Calculated properties

At the r²SCANh+SOC level, Cs2Cd2BrCl5 (space group Cm) shows a calculated smallest direct gap of 4.322 eV.

According to DFT-r2SCAN, Sn$_4$PtCo (space group P4/mmm) has a unscreened plasma energy of free electrons of 4.84 eV, a least unscreened plasma energy over polarisations of 4.33 eV, a lowest plasmon of 14.83 eV, a sunlight absorbed by an opaque piece of 42 %, a daylight through a 10 nm film of 18 % and a width of hyperbolic range of 0.00 eV.